DFT-PBEsol run on Mn4Ru8SbAs3 (space group Pm-3m) finished: conventional cell volume = 217.3 Å³, number of formula units Z = 1
MACE-MPA-0 (machine-learned potential) run on orthorhombic SnGe2SiO8 (space group Imm2, #44) finished: conventional cell volume = 239.7 Å³, number of atoms in the cell = 24, volume per atom = 9.987 Å³
DFT-r2SCAN run on Mn2CrVSe6 (space group R3) finished: conventional cell volume (hexagonal axes) = 616.5 Å³, number of atoms in the cell = 30, volume per atom = 20.55 Å³
revTPSS run on tetragonal NbVC2 (space group P4/mmm, #123) finished: conventional cell volume = 40.57 Å³, number of formula units Z = 1